Calculated properties

DFT (r2SCAN) run on MgZr₃Rh₂ intermetallic (space group P4mm, #99) finished: interband imaginary permittivity ε″ at 3 eV = 16, interband imaginary permittivity ε″ at 5 eV = 10
DFT (r2SCAN) run on Ti₅Co₄Au intermetallic (space group P4/mmm, #123) finished: interband imaginary permittivity ε″ at 0.5 eV = 73, interband imaginary permittivity ε″ at 0.75 eV = 39, interband imaginary permittivity ε″ at 1 eV = 22, interband imaginary permittivity ε″ at 1.25 eV = 15, interband imaginary permittivity ε″ at 1.5 eV = 18, interband imaginary permittivity ε″ at 2 eV = 16
DFT (r2SCAN) run on SrZnAl intermetallic (space group Cmce, #64) finished: interband imaginary permittivity ε″ at 3 eV = 11, interband imaginary permittivity ε″ at 5 eV = 4.1
DFT (r2SCAN) run on barium manganese copper arsenide BaMnCuAs₂ (space group I4̄m2, #119) finished: interband imaginary permittivity ε″ at 0.5 eV = 18, interband imaginary permittivity ε″ at 0.75 eV = 14, interband imaginary permittivity ε″ at 1 eV = 7.8, interband imaginary permittivity ε″ at 1.25 eV = 4.5, interband imaginary permittivity ε″ at 1.5 eV = 4.1, interband imaginary permittivity ε″ at 2 eV = 6.2
DFT (r2SCAN) run on Y₃Au₄Ga₇ intermetallic (space group C2/m, #12) finished: interband imaginary permittivity ε″ at 3 eV = 12, interband imaginary permittivity ε″ at 5 eV = 7.7
DFT (r2SCAN) run on HfTi2NiCu2Al3 (space group Amm2) finished: interband imaginary permittivity ε″ at 0.5 eV = 49, interband imaginary permittivity ε″ at 0.75 eV = 60, interband imaginary permittivity ε″ at 1 eV = 46, interband imaginary permittivity ε″ at 1.25 eV = 31, interband imaginary permittivity ε″ at 1.5 eV = 28, interband imaginary permittivity ε″ at 2 eV = 22
DFT (r2SCAN) run on Pd₄Pt₄Al intermetallic (space group I4/mmm, #139) finished: interband imaginary permittivity ε″ at 0.5 eV = 131, interband imaginary permittivity ε″ at 0.75 eV = 71, interband imaginary permittivity ε″ at 1 eV = 50, interband imaginary permittivity ε″ at 1.25 eV = 37, interband imaginary permittivity ε″ at 1.5 eV = 27, interband imaginary permittivity ε″ at 2 eV = 17
DFT (r2SCAN) run on MgRhGa intermetallic (space group I4mm, #107) finished: interband imaginary permittivity ε″ at 0.5 eV = 31, interband imaginary permittivity ε″ at 0.75 eV = 22, interband imaginary permittivity ε″ at 1 eV = 15, interband imaginary permittivity ε″ at 1.25 eV = 15, interband imaginary permittivity ε″ at 1.5 eV = 20, interband imaginary permittivity ε″ at 2 eV = 13
DFT (r2SCAN) run on Y3Zn (space group Immm) finished: interband imaginary permittivity ε″ at 3 eV = 11, interband imaginary permittivity ε″ at 5 eV = 5.3
r2SCAN+rVV10 run on lanthanum indium telluride La₅InTe₄ (space group I4/m, #87) finished: interband imaginary permittivity ε″ at 3 eV = 4.1, interband imaginary permittivity ε″ at 5 eV = 7.5
DFT (r2SCAN) run on HfZr₅Ga₃ intermetallic (space group P6₃/mcm, #193) finished: interband imaginary permittivity ε″ at 3 eV = 19, interband imaginary permittivity ε″ at 5 eV = 9.9
DFT (r2SCAN) run on SrZnAl₂ intermetallic (space group Cmcm, #63) finished: interband imaginary permittivity ε″ at 0.5 eV = 31, interband imaginary permittivity ε″ at 0.75 eV = 27, interband imaginary permittivity ε″ at 1 eV = 25, interband imaginary permittivity ε″ at 1.25 eV = 24, interband imaginary permittivity ε″ at 1.5 eV = 24, interband imaginary permittivity ε″ at 2 eV = 25
DFT (r2SCAN) run on Ta2NbMn3 (space group P4/mmm) finished: interband imaginary permittivity ε″ at 0.5 eV = 2.1, interband imaginary permittivity ε″ at 0.75 eV = 1.8, interband imaginary permittivity ε″ at 1 eV = 7.5, interband imaginary permittivity ε″ at 1.25 eV = 21, interband imaginary permittivity ε″ at 1.5 eV = 30, interband imaginary permittivity ε″ at 2 eV = 38
DFT (r2SCAN) run on Sr₂NiGa₇ intermetallic (space group P4̄m2, #115) finished: interband imaginary permittivity ε″ at 3 eV = 15, interband imaginary permittivity ε″ at 5 eV = 6.7
DFT (r2SCAN) run on Mg₅InGa intermetallic (space group C2/c, #15) finished: interband imaginary permittivity ε″ at 3 eV = 6.3, interband imaginary permittivity ε″ at 5 eV = 1.1
DFT (r2SCAN) run on TaW₅ intermetallic (space group C2/m, #12) finished: interband imaginary permittivity ε″ at 3 eV = 20, interband imaginary permittivity ε″ at 5 eV = 19
DFT (r2SCAN) run on ScRh4CuIn2 (space group P4/mmm) finished: interband imaginary permittivity ε″ at 0.5 eV = 44, interband imaginary permittivity ε″ at 0.75 eV = 30, interband imaginary permittivity ε″ at 1 eV = 27, interband imaginary permittivity ε″ at 1.25 eV = 25, interband imaginary permittivity ε″ at 1.5 eV = 25, interband imaginary permittivity ε″ at 2 eV = 25
DFT (r2SCAN) run on NiAl intermetallic (space group P2₁3, #198) finished: interband imaginary permittivity ε″ at 0.5 eV = 24, interband imaginary permittivity ε″ at 0.75 eV = 58, interband imaginary permittivity ε″ at 1 eV = 39, interband imaginary permittivity ε″ at 1.25 eV = 32, interband imaginary permittivity ε″ at 1.5 eV = 25, interband imaginary permittivity ε″ at 2 eV = 13
DFT (r2SCAN) run on BaMg₉Pt₂ intermetallic (space group I4₁/amd, #141) finished: interband imaginary permittivity ε″ at 3 eV = 8.0, interband imaginary permittivity ε″ at 5 eV = 3.0
r2SCAN+rVV10 run on yttrium tin selenide Y₅SnSe₅ (space group C2/m, #12) finished: interband imaginary permittivity ε″ at 0.5 eV = 4.3, interband imaginary permittivity ε″ at 0.75 eV = 3.1, interband imaginary permittivity ε″ at 1 eV = 2.7, interband imaginary permittivity ε″ at 1.25 eV = 2.2, interband imaginary permittivity ε″ at 1.5 eV = 4.7, interband imaginary permittivity ε″ at 2 eV = 5.8
DFT (r2SCAN) run on Y₂Pt₆Ga intermetallic (space group C2/m, #12) finished: interband imaginary permittivity ε″ at 3 eV = 14, interband imaginary permittivity ε″ at 5 eV = 7.3
DFT (r2SCAN) run on YNi intermetallic (space group Cmcm, #63) finished: interband imaginary permittivity ε″ at 0.5 eV = 36, interband imaginary permittivity ε″ at 0.75 eV = 29, interband imaginary permittivity ε″ at 1 eV = 37, interband imaginary permittivity ε″ at 1.25 eV = 32, interband imaginary permittivity ε″ at 1.5 eV = 28, interband imaginary permittivity ε″ at 2 eV = 19
DFT (r2SCAN) run on Mg6PtSn2 (space group Immm) finished: interband imaginary permittivity ε″ at 3 eV = 18, interband imaginary permittivity ε″ at 5 eV = 4.1
DFT (r2SCAN) run on Nb₆WSn intermetallic (space group Pm3̄, #200) finished: interband imaginary permittivity ε″ at 3 eV = 17, interband imaginary permittivity ε″ at 5 eV = 11
DFT (r2SCAN) run on neodymium platinum silicide NdPtSi (space group I4₁md, #109) finished: interband imaginary permittivity ε″ at 0.5 eV = 57, interband imaginary permittivity ε″ at 0.75 eV = 51, interband imaginary permittivity ε″ at 1 eV = 38, interband imaginary permittivity ε″ at 1.25 eV = 22, interband imaginary permittivity ε″ at 1.5 eV = 21, interband imaginary permittivity ε″ at 2 eV = 13
DFT (r2SCAN) run on Ba2Mg4In3Al (space group P-4m2) finished: interband imaginary permittivity ε″ at 3 eV = 13, interband imaginary permittivity ε″ at 5 eV = 3.1
DFT (r2SCAN) run on FeAu₃ intermetallic (space group P4/mmm, #123) finished: interband imaginary permittivity ε″ at 0.5 eV = 98, interband imaginary permittivity ε″ at 0.75 eV = 58, interband imaginary permittivity ε″ at 1 eV = 50, interband imaginary permittivity ε″ at 1.25 eV = 31, interband imaginary permittivity ε″ at 1.5 eV = 24, interband imaginary permittivity ε″ at 2 eV = 15
DFT (r2SCAN) run on NbRh5Zn4 (space group P4/mmm) finished: interband imaginary permittivity ε″ at 3 eV = 15, interband imaginary permittivity ε″ at 5 eV = 8.2
DFT (r2SCAN) run on samarium manganese copper phosphide Sm₂Mn₃Cu₉P₇ (space group P6̄, #174) finished: interband imaginary permittivity ε″ at 0.5 eV = 15, interband imaginary permittivity ε″ at 0.75 eV = 13, interband imaginary permittivity ε″ at 1 eV = 18, interband imaginary permittivity ε″ at 1.25 eV = 21, interband imaginary permittivity ε″ at 1.5 eV = 24, interband imaginary permittivity ε″ at 2 eV = 21
DFT (r2SCAN) run on Fe2NbIn (space group P4/mmm) finished: interband imaginary permittivity ε″ at 0.5 eV = 38, interband imaginary permittivity ε″ at 0.75 eV = 39, interband imaginary permittivity ε″ at 1 eV = 41, interband imaginary permittivity ε″ at 1.25 eV = 36, interband imaginary permittivity ε″ at 1.5 eV = 34, interband imaginary permittivity ε″ at 2 eV = 30
DFT (r2SCAN) run on Ni9Sn2Te (space group P4/mmm) finished: interband imaginary permittivity ε″ at 0.5 eV = 39, interband imaginary permittivity ε″ at 0.75 eV = 47, interband imaginary permittivity ε″ at 1 eV = 61, interband imaginary permittivity ε″ at 1.25 eV = 56, interband imaginary permittivity ε″ at 1.5 eV = 41, interband imaginary permittivity ε″ at 2 eV = 18
DFT (r2SCAN) run on Sc₄TiPt₅ intermetallic (space group P4/mmm, #123) finished: interband imaginary permittivity ε″ at 3 eV = 4.0, interband imaginary permittivity ε″ at 5 eV = 18